Calculated properties

crystal	space group	method	result
Li<sub>2</sub>SiTeO<sub>6</sub>	R3	r2SCAN+rVV10	volume of the conventional unit cell (hexagonal axes) 290.7 Å³; number of formula units Z 3
MgAg<sub>6</sub>Cl<sub>8</sub>	Fm-3m	DFT (PBEsol)	cell volume 1279 Å³; number of formula units Z 4
Pt<sub>2</sub>B	Pnnm	optPBE-vdW	unit cell volume 81.03 Å³; number of atoms in the cell 6
Cu<sub>2</sub>HgPbS<sub>2</sub>Te<sub>2</sub>	Fmm2	SG4	unit cell volume 822.6 Å³; number of atoms in the cell 32; volume per atom 25.71 Å³
Mn<sub>2</sub>HgC	R-3m	DFT (PBEsol)	unit-cell volume (hexagonal axes) 147.6 Å³; number of formula units Z 3; volume per atom 12.30 Å³
Ti<sub>2</sub>ZnGa	P4/mmm	rSCAN	unit cell volume (4 atoms) 61.08 Å³
Pb<sub>2</sub>SnSTe<sub>2</sub>	P-3m1	r2SCAN meta-GGA	unit cell volume 186.9 Å³; number of atoms in the cell 6
GeSbTe<sub>3</sub>	R-3	vdW-DF-cx	unit cell volume (hexagonal axes, Z = 6) 945.0 Å³
In<sub>3</sub>GaPAs<sub>3</sub>	Pmm2	DFT (PBEsol)	unit-cell volume 208.8 Å³; number of formula units Z 1; volume per atom 26.10 Å³
CdSnSeO6	P312	B1WC	volume of the unit cell 107.6 Å³; number of atoms in the cell 9; volume per atom 11.95 Å³
Au<sub>2</sub>HgTe<sub>2</sub>	Pmmn	DFT (PBEsol)	volume of the unit cell (Z = 2) 248.0 Å³; volume per atom 24.80 Å³
Ga<sub>3</sub>SbS<sub>3</sub>	Cm	DFT-LDA	unit cell volume 333.2 Å³; number of formula units Z 2